Simulation summary

- cubic ZnS(111)A on top of trigonal Er<sub>2</sub>O<sub>2</sub>Se(0001): r2SCAN+rVV10 with HSE06 band edges (remark: 4f levels left out) valence band discontinuity ΔE<sub>v</sub> (positive if higher in ZnS) -0.595 eV, conduction band discontinuity ΔE<sub>c</sub> (positive if higher in ZnS) -0.165 eV
- La<sub>2</sub>O<sub>3</sub> [#167]: r²SCAN E above hull 51 meV atom⁻¹, atomisation energy per atom 6.91 eV/atom, calculated density 6.14 g cm⁻³ [expt.: La2O3 (P-3m1): cohesive energy 7.052 eV per atom (heats of formation), density 6.51 g/cm³ (theoretical full density)]
- C14H12BF2NO2 [Cc]: r2SCAN+rVV10 volume 9.4 Å^3/atom
- Ni<sub>2</sub>GaS<sub>3</sub> [#9]: r2SCAN+U and PBEsol+U highest infrared-active longitudinal optical mode frequency 385 cm^-1
- soda niter (NaNO<sub>3</sub>): r²SCAN r.m.s. amplitude of thermal vibration of Na along the c-axis at T = 298 K 0.145 Å, square root of the mean-square displacement (MSD) of Na along an axis normal to c at 298 K 0.135 Å, r.m.s. amplitude of thermal vibration of N along the c-axis at T = 298 K 0.135 Å, square root of the mean-square displacement (MSD) of N along an axis normal to c at 298 K 0.125 Å, r.m.s. amplitude of thermal vibration of O along the c-axis at T = 298 K 0.182 Å, square root of the mean-square displacement (MSD) of O along an axis normal to c at 298 K 0.150 Å
- LaAgGa<sub>5</sub> [#123]: r²SCAN worst-axis resistivity scaling figure of merit ρ<sub>0</sub> × λ 17.8 ×10⁻¹⁶ Ω m²
- Ca<sub>2</sub>MoWO<sub>8</sub> [#13], 2 + 2 superlattice: HSE06 ΔH<sub>f</sub> -2.63 eV/atom
- BiPS<sub>4</sub> [#73]: r2SCAN+rVV10 E above hull 0.0 meV atom⁻¹, atomisation energy per atom 3.45 eV/atom, calculated density 4.27 g cm⁻³, ΔE<sub>f</sub> with SOC -0.329 eV/atom [expt.: density 4.18 g/cm³ (single crystal, directly measured density)]
- Ca<sub>6</sub>Rh<sub>2</sub>Sn [#71]: r²SCAN plasma frequency 1.92 eV, v<sub>F</sub>,rms 3.19 ×10⁵ m/s, resistivity–mean free path product (ρλ) 49.1 ×10⁻¹⁶ Ω m², ω<sub>p</sub>,min 1.23 eV, maximum plasma energy ħω_p 2.59 eV, resistivity–mean free path product along the best axis 31.7 ×10⁻¹⁶ Ω m²
- Ca<sub>3</sub>Cd<sub>2</sub> [#164], on the lattice of Ca3Ag2: GGA-PBEsol electron-phonon resistivity at 300 K 31.8 μΩ cm
- BaCd<sub>3</sub>Sn<sub>2</sub>O<sub>8</sub> [#6]: r²SCAN maximum phonon frequency at Γ (simulation cell) 601.6 cm^-1, mixing energy relative to Ba<sub>2</sub>SnO<sub>4</sub> and Cd<sub>2</sub>SnO<sub>4</sub> in the Pbam structure 31.11 meV atom⁻¹
- ScPdGe [#189]: r²SCAN ε″ (interband, 3 eV) 12, ε″ (interband, 5 eV) 8.5
- dysprosium platinum germanide (DyPt₂Ge₂) [I4/mmm, tetragonal]: r²SCAN Bader partial charge averaged over Dy sites 1.75 e, Bader partial charge averaged over Pt sites -1.00 e, Bader partial charge averaged over Ge sites 0.12 e
- BaAl<sub>2</sub>GeS<sub>6</sub> [#1]: r²SCAN number of electrons in occupied 5p states per Ba atom 6.0, centre of gravity of the occupied Ba 5p states with respect to the top of the valence band -12.30 eV, number of electrons in occupied 3p states per Al atom 1.6, number of electrons in occupied 4s states per Ge atom 1.2, centre of gravity of the occupied Ge 4s states with respect to the top of the valence band -9.68 eV, number of electrons in occupied 4p states per Ge atom 2.2
- TiMoIr₆ intermetallic [P6̄m2, hexagonal]: r²SCAN plasma frequency 4.77 eV, v<sub>F</sub>,rms 5.21 ×10⁵ m/s, resistivity–mean free path product (ρλ) 12.7 ×10⁻¹⁶ Ω m², ω<sub>p</sub>,min 4.58 eV, maximum plasma energy ħω_p 5.12 eV, resistivity–mean free path product along the best axis 10.5 ×10⁻¹⁶ Ω m²
- Rb<sub>4</sub>BiH [#63]: r2SCAN+rVV10 bismuth electric field gradient (V<sub>zz</sub>) -11.0 ×10²¹ V/m², quadrupole asymmetry parameter for bismuth 0.08, Bi quadrupolar coupling magnitude 112 MHz, position of the highest-frequency peak in the bismuth NQR spectrum 18.6 MHz, hydrogen electric field gradient (V<sub>zz</sub>) -0.09 ×10²¹ V/m², quadrupole asymmetry parameter for hydrogen 0.33